Calculated properties

Compound & Space group & System & Functional & Remark & Theoretical band gap in the photodiode [eV] \\
\hline
HgCdBr4 & R-3m & wavelength: 355, thickness: 2000, diameter: 50, bias: 3, gap: HSE06, bands: semilocal, hole mobility: 2.1 & HSE06, with r2SCAN's spin-orbit correction & with an input set by hand & 2.93 \\